[r2SCAN+rVV10] C16H12CoN2O6 (space group P2_1/c): effective mass of holes in the c direction = 8.6 m_0, b-axis hole effective mass = 8.7 m_0
[r2SCAN meta-GGA] Cu2BeGeS4 (space group I-42m): rms thermal displacement of S atoms parallel to c at 298 K = 0.084 Å, u_rms,⊥c(S, 298 K) = 0.085 Å
[r2SCAN with HSE06 band edges] CuAuIn2S4 (space group Fmm2), In_Cu, growth conditions giving the lowest defect formation energy (remark: further charges may be stable): defect formation energy E^f for a mid-gap Fermi level = 0.66 eV
[r2SCAN+rVV10] ZnAl2O4(111) [Fd-3m]/MoSe2(0001) [P6_3/mmc] junction: d_min (film–substrate) = 2.38 Å